DFT results

[r2SCAN+rVV10] K2AsP2 (Fddd), (011) surface, against: InP: VBM depth below vacuum (semi-local functional) = 3.27 eV, surface electron affinity Eea calculated with a semilocal XC functional = 2.19 eV